DFT results

[r2SCAN+rVV10] Al2Zn3As4 (#111): total spin moment per formula unit = 0.00 μB